Calculated properties

Lu6Pt14Cu7Be in P-1; r²SCAN; cell volume 436.2 Å³; number of formula units Z 1; volume per atom 15.58 Å³
titanium mononitride (TiN); SevenNet-0 (machine-learned potential); cell volume (Z = 4) 76.93 Å³; volume per atom 9.617 Å³
ZrTiSi2O8 in I-4m2; GGA-PBEsol; cell volume 248.1 Å³; number of formula units Z 2
CrPt2Pd in P4/mmm; HSE; cell volume 59.48 Å³; number of formula units Z 1